Formula & Symmetry & Case & Theory & Result \\
\hline
Ta$_5$Ru$_6$Ni & Immm, orthorhombic & V$_{Ru}$[0] (next to 1 Ni, 5 Ru and 7 Ta), 24-atom cell & GGA-PBEsol & density of states N(E) averaged over approximately E$_F$ ± 0.4 eV 0.639 states/eV per atom \\
La3HfBi5 & P63/mcm & - & r²SCAN+SOC & density of states N(E) averaged over approximately E$_F$ ± 0.4 eV 0.301 states/eV per atom \\
PtAu & P4/nmm, tetragonal & V$_{Pt}$[0], 36-atom cell & r²SCAN+rVV10 & density of states N(E) averaged over approximately E$_F$ ± 0.4 eV 0.782 states/eV per atom \\
Hf$_3$ZrMo$_4$Si$_4$ & Pm, monoclinic & - & GGA-PBEsol & density of states N(E) averaged over approximately E$_F$ ± 0.4 eV 0.457 states/eV per atom; E$_{mix}$ (ref. HfMoSi and ZrMoSi, both Pnma) 0.411 meV per atom \\